{"compound": "Co2Nb2Y", "space_group": "I4/mmm, No. 139", "method": "r2SCAN", "interband ε2 (3 eV)": 23, "interband ε2 (5 eV)": 11}
{"compound": "Al4P3Sb", "space_group": "I-42m, No. 121", "method": "r2SCAN", "lowest optical phonon at the zone centre (negative if imaginary) [cm⁻¹]": 116.3, "mean lattice thermal conductivity at 300 K [W/(m K)]": 31.67, "lattice thermal conductivity across the c axis at 300 K [W/(m K)]": 33.06, "lattice thermal conductivity along the c axis at 300 K [W/(m K)]": 28.88, "mean lattice thermal conductivity at 300 K with a single isotope of each element [W/(m K)]": 32.18}
{"compound": "InPtCa2", "space_group": "P4/mmm, No. 123", "method": "r2SCAN", "absorption of a small sphere in water (400 to 700 nm) [μm²/μm³]": 39, "absorption of a small sphere in water (700 to 1350 nm) [μm²/μm³]": 3.4}
{"compound": "Pr2Fe2Si2C", "space_group": "C2/m", "method": "r2SCAN", "bulk modulus [GPa]": 88}
{"compound": "an amorphous solid of 53.5% N, 46.5% Si by atoms, at 2.68 g/cm³", "method": "r²SCAN+rVV10", "remark": "a learned potential made the glass", "harmonic heat capacity (500 K) [J/(g K)]": 0.963, "harmonic heat capacity (600 K) [J/(g K)]": 1.03}
{"compound": "GaIr4Y2Si3", "space_group": "P-4m2, No. 115", "method": "r2SCAN", "unscreened plasma energy of free electrons [eV]": 3.97, "least unscreened plasma energy over polarisations [eV]": 2.88, "lowest plasmon [eV]": 19.34, "plasmonic quality −ε1/ε2 at 633 nm": 0.06, "sunlight absorbed by an opaque piece [%]": 45, "daylight through a 10 nm film [%]": 27}
{"compound": "Ni2SmP2", "space_group": "I4/mmm, No. 139", "method": "r2SCAN", "elastic constant (C11) [GPa]": 281, "elastic constant (C12) [GPa]": 74.2, "elastic constant (C13) [GPa]": 102, "elastic constant (C33) [GPa]": 226, "elastic constant (C44) [GPa]": 114, "elastic constant (C66) [GPa]": 70.6}
{"compound": "AlIn3As4", "space_group": "P-43m, No. 215", "system": "holes", "method": "HSE06 + spin-orbit coupling", "Seebeck coefficient at 600 K (doping 1e+18 per cm³) [μV/K]": 586, "Seebeck coefficient at 600 K (doping 1e+19 per cm³) [μV/K]": 389, "Seebeck coefficient at 600 K (doping 1e+20 per cm³) [μV/K]": 206, "Seebeck coefficient at 600 K (doping 1e+21 per cm³) [μV/K]": 82}
{"compound": "Ta3Si", "space_group": "P4_2/n, No. 86", "method": "r2SCAN", "bulk modulus [GPa]": 221}
{"compound": "CrAg6F12", "space_group": "R-3, No. 148", "method": "r2SCAN", "spin polarisation at Fermi level [%]": 100}
{"compound": "Ir7Sc4Si6", "space_group": "Im-3m, No. 229", "method": "r2SCAN", "electron phonon coupling lambda": 0.28, "three lowest branches share of lambda [%]": 8, "superconducting temperature [K]": 0.00, "superconducting temperature anisotropic [K]": 0.00, "Sommerfeld coefficient with phonon enhancement [mJ/(K² mol of formula units)]": 18, "states of both spins at Fermi level [per eV per atom]": 0.36}
{"compound": "C16H14ClNO4", "space_group": "P-1, No. 2", "method": "r²SCAN+rVV10", "mean Bader basin volume (C) [Å³]": 9.1, "mean Bader basin volume (H) [Å³]": 6.4, "mean Bader basin volume (O) [Å³]": 17.5, "mean Bader basin volume (N) [Å³]": 10.9, "mean Bader basin volume (Cl) [Å³]": 27.4}